Computed values

crystal, symmetry, system, theory, remark, result
"film of α-Al(110) on orthorhombic SrHfO3(001), lattice match 3", -, -, r2SCAN+rVV10, this method failed a lab check: work of separation, work of separation W_sep 1.90 J/m2
ordered Ti0.75Zr0.25, "P-6m2, No. 187", -, DFT-r2SCAN, -, N(E) within ~0.2 eV of E_F 0.910 states/eV per atom; average electron speed at the Fermi level 2.625 10⁵ m/s; isotropically averaged Drude plasma energy 3.297 eV; ab-plane unscreened plasma frequency 3.609 eV; intraband plasma frequency ω_p (E ∥ c) 2.560 eV; ρ × λ (directional average) 15.56 10⁻¹⁶ Ω m²
Cs3La3CeS8, "R-3m, No. 166", -, r2SCAN+rVV10, -, average atomic basin volume of cesium from Bader analysis 38.2 Å^3; average atomic basin volume of lanthanum from Bader analysis 21.7 Å^3; average atomic basin volume of cerium from Bader analysis 18.7 Å^3; average atomic basin volume of sulfur from Bader analysis 35.3 Å^3
C7H14O2Cl2, "P1, No. 1", -, r2SCAN+rVV10 shifted to the HSE06 gap, -, "index of refraction at 589 nm for light polarized 24° from the c-axis 1.57; index of refraction at 26° to the b-axis for a wavelength of 589 nm 1.59; n (λ = 589 nm, E at 5° to a) 1.66"
Ce2NiSe4, "P2_1/m, No. 11", -, DFT-r2SCAN, -, E above hull 55 meV/atom; cohesion energy 4.88 eV per atom; ρ 6.52 g/cm3
C4H10DyN3O12, "P-1, No. 2", -, r2SCAN+rVV10, -, formation enthalpy -0.97 eV per atom
ordered ScIn0.5Al0.5, "P4/mmm, No. 123", -, DFT-r2SCAN, -, net magnetic moment μ 0.00 μ_B/atom
MnZnGa2, "P4/mmm, No. 123", "Al_{Zn}, 1 of 8 replaced", r2SCAN+rVV10, doubtful, substitutional energy 0.00 eV
SrPt2Sn2, C2/m, -, DFT-r2SCAN, -, real permittivity ε′ at 633 nm -5.1; Im(ε) at 633 nm 16
CsCeCrO4, "Imma, No. 74", -, r2SCAN+U, -, electron mass parallel to the b-axis 17 m0
SrRhAs2, "Imm2, No. 44", -, DFT-r2SCAN, -, rhodium 4d occupation number per atom 8.2; DOS-weighted average of E − E_F over occupied Rh 4d states -3.39 eV; arsenic 4s occupation number per atom 1.7; DOS-weighted average of E − E_F over occupied As 4s states -11.43 eV; arsenic 4p occupation number per atom 3.8; DOS-weighted average of E − E_F over occupied As 4p states -3.54 eV
GaMo2O6, "Pc, No. 7", -, r2SCAN+U, -, net magnetic moment μ 0.00 μ_B/atom
CaSbCl6, "C2/m, No. 12", -, r2SCAN+rVV10, -, average electron effective mass 6.80 m0
half-Heusler niobium iron antimonide, -, v_{Fe}, r2SCAN with HSE06 band edges, further charges may be stable, transition level ε(+/2+) measured from the VBM 1.25 eV; transition level ε(+/2+) measured down from the CBM 0.01 eV; transition level ε(0/+) measured from the VBM 1.26 eV; donor ionization energy (0/+) 0.00 eV
CaAgIrF6, "P-31c, No. 163", -, DFT-r2SCAN, -, distance between the nearest iridium and fluorine atoms 2.02 Å; distance between the nearest calcium and fluorine atoms 2.27 Å; distance between the nearest silver and fluorine atoms 2.44 Å
BaBi3Fe3TiO12, "R3, No. 146", -, r2SCAN+U and HSE06, -, ε_∞ 5.81; ionic dielectric constant 37.2; optical refractive index 2.41; linear birefringence 0.132; reflectance R (hν < E_g) 0.171; optical polarizability 37.4 Å³ per formula unit
Cd2SnZn2Te5, Cm, "neutral Te vacancy (next to 2 Zn), 30-atom cell, from the pure elements", BLYP, doubtful: it includes the strain energy of another functional's geometry, E_f 0.25 eV
SrCa2Ga4, "Immm, No. 71", (001) plane strained biaxially by +2.4%, DFT-PBEsol, -, N(E) within ~0.2 eV of E_F 0.604 states/eV per atom; strain energy 7.469 meV/atom; average in-plane stress (tensile positive) 1.714 GPa
TlAt5, Cm, -, r2SCAN+rVV10, -, principal component of the electric field gradient at the thallium site 6.52 ×10²¹ V/m²; EFG asymmetry parameter η at the Tl site 0.48
Li2CaSiS4, "I-42m, No. 121", -, DFT-r2SCAN, -, Ca quadrupolar coupling constant C_Q (absolute value) 0.622 MHz; highest ν_NQR(Ca) 0.133 MHz; principal component of the electric field gradient at the silicon site 0.41 ×10²¹ V/m²; EFG asymmetry parameter η at the Si site 0.00; principal component of the electric field gradient at the sulfur site 10.3 ×10²¹ V/m²; EFG asymmetry parameter η at the S site 0.34
La3ONS2, "C2/m, No. 12", "Zr_{La}, 4i, frac. coords. 0.39 0 0.05, growth conditions minimizing the defect's E_form", r2SCAN with HSE06 band edges, further charges may be stable, defect formation energy of the +1 charge state for E_F at the valence band edge -0.98 eV; defect formation energy of the 0 charge state for E_F at the valence band edge 1.90 eV
NbNSe, "R-3m, No. 166", -, r2SCAN+rVV10, -, formation enthalpy -1.09 eV per atom
TlCaRhF6, "Imma, No. 74", -, r2SCAN + spin-orbit coupling, -, SOC-induced valence-band spin splitting 0.00 meV; spin-splitting parameter α of the valence band 0.00 eV Å; magnitude of the conduction-band spin splitting 0.00 meV; spin-splitting strength α in the conduction band 0.00 eV Å
Zn10Si9P16Te4, I-4, -, "r2SCANh, of the electrons alone, at long wavelengths", -, optical refractive index 3.035; linear birefringence 0.000